At the DFT (r2SCAN) level, interstitial magnesium diffusion in Al2O3 (corundum, +2 charge state) (remark: this method missed its lab check) shows an energy barrier for migration in three dimensions of 2.67 eV.